Ge3Mg2O6Zn in Pm by r2SCAN-L → median photon energy of the optical transitions 5.998 eV